Q: What does PBE+D4 give for Ga3InSe4 [P3m1]?
A: The unit cell volume is 203.2 Å³, the number of formula units Z is 1 and the volume per atom is 25.40 Å³.

Task: estimate the r2SCAN meta-GGA result for Sc3Ni4Sn2 [P-3m1].
Answer: unit cell volume (9 atoms) 141.6 Å³

Task: estimate the PW91 result for GeO4Ti [Cmmm].
Answer: unit cell volume (12 atoms) 122.7 Å³

Task: estimate the PET-OMat-S (machine-learned potential) result for tetragonal As2BaNi2 [I4/mmm].
Answer: unit cell volume (Z = 2) 203.2 Å³ and volume per atom 20.32 Å³

Task: estimate the r2SCAN meta-GGA result for As2O7RbSc [P2_1/c].
Answer: unit cell volume (Z = 4) 706.2 Å³

Task: estimate the r2SCAN+SOC result for Ag2BaInSn [I-4m2].
Answer: unit cell volume 269.3 Å³, number of formula units Z 2 and volume per atom 26.93 Å³

Q: What does SevenNet-0 (machine-learned potential) give for AlGaO6Sc2 [R3]?
A: The unit cell volume (hexagonal axes, 30 atoms) is 319.1 Å³.

Task: estimate the PET-OMat-S (machine-learned potential) result for Hf4N6NbZr [P3m1].
Answer: unit cell volume 139.6 Å³ and number of atoms in the cell 12

Task: estimate the DFT-LDA result for IrTa3 [Pm-3n].
Answer: unit cell volume (Z = 2) 130.8 Å³ and volume per atom 16.34 Å³

Task: estimate the r2SCAN+rVV10 result for AgLaMgSe3 [Cmcm].
Answer: unit cell volume (24 atoms) 553.2 Å³ and volume per atom 23.05 Å³

Task: estimate the DFT (PBEsol) result for BiIrO4 [P2_1/c].
Answer: unit cell volume (24 atoms) 299.7 Å³ and volume per atom 12.49 Å³

Task: estimate the MACE-MPA-0 (machine-learned potential) result for Lu4O3S3 [Pm].
Answer: unit cell volume (Z = 1) 184.4 Å³

Q: What does PBE+D3 give for InTe [Fm-3m]?
A: The unit cell volume (Z = 4) is 240.4 Å³ and the volume per atom is 30.05 Å³.

Q: What does r2SCAN+U+rVV10 give for Cl5MnNp [C2/c]?
A: The unit cell volume is 867.4 Å³, the number of atoms in the cell is 28 and the volume per atom is 30.98 Å³.

Task: estimate the HSE12s result for Ir4MgSc [F-43m].
Answer: unit cell volume 389.0 Å³ and number of atoms in the cell 24

Task: estimate the r2SCAN meta-GGA result for CoIn2Ni5 [Amm2].
Answer: unit cell volume 205.0 Å³, number of atoms in the cell 16 and volume per atom 12.81 Å³

Q: What does SevenNet-l3i5 (machine-learned potential) give for Cu5NiV2 [P-4m2]?
A: The unit cell volume is 98.07 Å³ and the number of atoms in the cell is 8.

Task: estimate the DFT-LDA result for Be3Cd3SeTe5 [P3m1].
Answer: unit cell volume (12 atoms) 315.3 Å³

Q: What does r2SCAN+rVV10 give for N10OP6Zn [C2/m]?
A: The unit cell volume (Z = 2) is 367.6 Å³.

Q: What does rVV10 give for HfPtSe3Te [P3m1]?
A: The unit cell volume is 153.6 Å³ and the number of atoms in the cell is 6.

Q: What does DFT (PBEsol) give for Se3Y2 [C2/m]?
A: The unit cell volume (20 atoms) is 554.9 Å³.

Q: What does HSE06 hybrid DFT give for AsLaPd [P-6m2]?
A: The unit cell volume is 66.91 Å³ and the number of formula units Z is 1.

Task: estimate the r2SCAN meta-GGA result for FeSSe [P2_1/c].
Answer: unit cell volume (Z = 4) 179.3 Å³

Task: estimate the r2SCAN meta-GGA result for OP2S6Ti [Fdd2].
Answer: unit cell volume (80 atoms) 2390 Å³